Formula & Symmetry & Theory & Remark & Result \\
\hline
AgScTe2 & R3m & r2SCAN+rVV10 & without LO-TO splitting & highest phonon wavenumber at q = 0 (without LO–TO splitting) 246 cm^-1 \\
Mn$_{5}$Si & No. 65 & DFT-r2SCAN & - & net magnetization 0.3 μB per atom \\